BiSc₂SbSe₂Te₄, two-dimensional structure
functional: LDA
remark: doubtful: it includes the strain energy of another functional's geometry
alloy formation energy referenced to the corresponding BiSb₃Se₂Te₄ and BiSc₃Se₂Te₄ sheets: 5.262 meV atom⁻¹